DFT results

Task: estimate the r²SCAN result for C replacing O in glassy SiO₂ (site average, EF − EV = 0, references: C (graphite), O₂ (molecule)) (remark: the same calculation in HSE06 failed its lab check; a learned potential made the glass).
Answer: formation energy of the +2 charge state 6.21 eV, formation energy of the +1 charge state 6.48 eV, formation energy of the 0 charge state 8.00 eV, formation energy of the -1 charge state 12.26 eV and formation energy of the -2 charge state 18.04 eV

Q: What does r²SCAN give for interstitial Cl in amorphous Al3O3N (mean over sites, Fermi level at the valence band's top, against Cl2 molecules) (remark: the same calculation in HSE06 failed its lab check in oxides; a learned potential made the glass)?
A: The formation energy of the +1 charge state is 0.59 eV, the formation energy of the 0 charge state is 1.44 eV and the formation energy of the -1 charge state is 2.07 eV.

Q: What does r²SCAN give for Al replacing Hf in glassy Hf₂Si₂N₂O₅ (site-averaged, EF at VBM, μ from fcc Al and hcp Hf) (remark: the same calculation in HSE06 failed its lab check in oxides; a learned potential made the glass)?
A: The formation energy of the 0 charge state is 3.52 eV and the formation energy of the -1 charge state is 3.83 eV.

Q: What does r²SCAN give for an interstitial C atom in glassy Al₂HfO₅ (site average, EF − EV = 0, C reference: graphite) (remark: the same calculation in HSE06 failed its lab check; a learned potential made the glass)?
A: The formation energy of the +4 charge state is -3.82 eV, the formation energy of the +3 charge state is -1.50 eV, the formation energy of the +2 charge state is -0.68 eV, the formation energy of the +1 charge state is 2.08 eV, the formation energy of the 0 charge state is 4.77 eV and the formation energy of the -1 charge state is 7.50 eV.

Q: What does HSE06 give for a neutral O vacancy in bixbyite Sc₂O₃ (q=0) (remark: this method missed its lab check)?
A: The E_f (μ = 1/2 E(O₂), free molecule) is 6.74 eV.

Task: estimate the r²SCAN result for an interstitial Pt atom in glassy HfSiO₄ (at the VBM, averaged over sites, with fcc platinum as the elemental reference) (remark: the same calculation in HSE06 failed its lab check; a learned potential made the glass).
Answer: formation energy of the +3 charge state -0.31 eV, formation energy of the +2 charge state -0.57 eV, formation energy of the +1 charge state 0.96 eV, formation energy of the 0 charge state 2.57 eV and formation energy of the -1 charge state 6.09 eV

Q: What does r²SCAN give for C replacing N in glassy SiN₁.₃₃₃ (site average, EF − EV = 0, references: C (graphite), N₂ (molecule)) (remark: the same calculation in HSE06 failed its lab check in oxides; a learned potential made the glass; a lower structure may be missing)?
A: The formation energy of the +2 charge state is 3.29 eV, the formation energy of the +1 charge state is 2.84 eV, the formation energy of the 0 charge state is 3.65 eV and the formation energy of the -1 charge state is 4.78 eV.

Task: estimate the r²SCAN result for an interstitial Ag atom in glassy Nb₂O₅ (at the VBM, averaged over sites, with fcc silver as the elemental reference) (remark: the same calculation in HSE06 failed its lab check; a learned potential made the glass).
Answer: formation energy of the +3 charge state -3.15 eV, formation energy of the +2 charge state -2.35 eV, formation energy of the +1 charge state -1.73 eV and formation energy of the 0 charge state 1.40 eV

Task: estimate the r²SCAN result for Se replacing O in glassy HfO₂ (mean over defect sites, Fermi level at the valence band maximum, relative to trigonal Se and gas-phase O₂ molecules) (remark: the same calculation in HSE06 failed its lab check; a learned potential made the glass).
Answer: formation energy of the +2 charge state 1.51 eV, formation energy of the +1 charge state 3.66 eV, formation energy of the 0 charge state 4.88 eV and formation energy of the -1 charge state 8.94 eV

Task: estimate the r²SCAN result for an interstitial Cu atom in glassy WO₃ (at the VBM, averaged over sites, with fcc copper as the elemental reference) (remark: the same calculation in HSE06 failed its lab check; a learned potential made the glass).
Answer: formation energy of the +2 charge state -3.97 eV, formation energy of the +1 charge state -2.45 eV, formation energy of the 0 charge state 0.17 eV and formation energy of the -1 charge state 2.85 eV

Q: What does r²SCAN give for Ga replacing Ge in glassy GeO₂ (site-averaged, EF at the VBM, chemical potentials from α-Ga and elemental Ge) (remark: the same calculation in HSE06 failed its lab check; a learned potential made the glass)?
A: The formation energy of the 0 charge state is 1.90 eV and the formation energy of the -1 charge state is 2.78 eV.

Task: estimate the r²SCAN result for interstitial H in amorphous SrTiO3 (mean over sites, Fermi level at the valence band's top, against H2 molecules) (remark: the same calculation in HSE06 failed its lab check; a learned potential made the glass).
Answer: formation energy of the +1 charge state -2.57 eV, formation energy of the 0 charge state 0.63 eV and formation energy of the -1 charge state 3.49 eV

Task: estimate the RPA+ on r2SCAN's orbitals result for a neutral Br vacancy in CsCl-type CsBr (q=0, unpaired electrons: 1) (remark: this method missed its lab check).
Answer: E_f (μ = 1/2 E(Br₂), free molecule) 4.68 eV

Q: What does HSE06 give for a N vacancy in glassy Si₄N₂O₅ (site-averaged, electron reservoir at the VBM and atomic reservoir of N₂ molecules) (remark: this method failed its lab check in oxides; a learned potential made the glass; HSE06 spreads holes too much in silica; a lower structure may be missing)?
A: The formation energy of the +2 charge state is 0.88 eV, the formation energy of the +1 charge state is 0.85 eV, the formation energy of the 0 charge state is 3.62 eV and the formation energy of the -1 charge state is 6.83 eV.

Task: estimate the r²SCAN result for an interstitial Ti atom in glassy LaAlO₃ (average over sites, Fermi level at the valence band maximum, chemical potential of Ti set to ω-phase titanium) (remark: the same calculation in HSE06 failed its lab check; a learned potential made the glass).
Answer: formation energy of the +4 charge state -9.61 eV, formation energy of the +3 charge state -7.52 eV, formation energy of the +2 charge state -4.48 eV, formation energy of the +1 charge state -1.13 eV and formation energy of the 0 charge state 2.52 eV

Task: estimate the r²SCAN result for Si replacing Sn in glassy SnO₂ (mean over sites, Fermi level at the valence band's top, against Si and grey Sn) (remark: the same calculation in HSE06 failed its lab check; a learned potential made the glass).
Answer: formation energy of the +1 charge state -2.58 eV and formation energy of the 0 charge state -2.46 eV

Task: estimate the r²SCAN result for F replacing O in glassy La₂O₃ (averaged over sites, EF = E_VBM, relative to F₂ and O₂ molecules) (remark: the same calculation in HSE06 failed its lab check; a learned potential made the glass).
Answer: formation energy of the +1 charge state -3.15 eV, formation energy of the 0 charge state 0.08 eV and formation energy of the -1 charge state 3.52 eV

Task: estimate the RPA+ on HSE06's orbitals result for a neutral Cl vacancy in fluorite-type SrCl₂ (q=0, unpaired electrons: 1) (remark: this method missed its lab check).
Answer: E_f (μ = 1/2 E(Cl₂), free molecule) 5.00 eV